Benchmark for cubic Laves phase LaAl2

Entropy at 300 K
- lab: 23.6 cal/(mol K) (standard entropy, 298 K)
- lab: 98.76 J/(mol K) (standard entropy, 298 K)
- lab: 23.6 cal/(mol K) (standard entropy, 298 K)
- calculated, PET-OMAD-S (machine-learned potential): 105.1 J/(K mol LaAl2)
- calculated, DFT-PBEsol: 97.02 J/(K mol LaAl2)

Heat capacity at 300 K
- lab: 73.71 J/(mol K) (heat capacity, 298 K)
- calculated, r²SCAN, quasi-harmonic to first order, at constant pressure, with the electrons' part, if any: 72.3 J/(K mol LaAl2)
- calculated, first-order quasi-harmonic phonons in HSE06 (with r²SCAN's k-mesh correction): 72 J/(K mol LaAl2)
- calculated, PET-OMAD-S (machine-learned potential): 71.85 J/(K mol LaAl2)
- calculated, r²SCAN+rVV10, quasi-harmonic to first order, at constant pressure, with the electrons' part, if any: 72 J/(K mol LaAl2)
- calculated, DFT-PBEsol: 72.15 J/(K mol LaAl2)